Compound; Symmetry; Case; Theory; Remark; Result
MgTiPdAu; F-43m; -; r²SCAN; -; "reflectance (450 nm) 49 %; reflectance (550 nm) 42 %; reflectance (633 nm) 49 %; reflectance (650 nm) 50 %"
strontium metasilicate (SrSiO3); Pna21; (010) surface plane, 16.9 Å thick film; HSE12s; -; surface electron affinity 1.21 eV
ordered CdTe0.75Se0.25; Pmm2; -; r²SCAN and r²SCAN+rVV10; signs depend on the cell's orientation; "ions' part of the Pockels coefficient (r42) 0.68 pm/V; ions' part of the Pockels coefficient (r23) 0.54 pm/V; ions' part of the Pockels coefficient (r51) -0.66 pm/V; ions' part of the Pockels coefficient (r13) -0.65 pm/V; ions' part of the Pockels coefficient (r33) -0.04 pm/V"
MgIn9Ga2; P4/mmm; -; r²SCAN; -; formation energy 0.02 eV/atom